Simulation summary

triclinic Mo$_3$O$_3$Cl$_{11}$ in P1 was studied in r2SCAN+U+rVV10, where its volume equals 24.6 Å³ per atom.

Within r²SCAN, Tb2MgS4 in Pbam is found to have a volume of 21.5 Å³ per atom.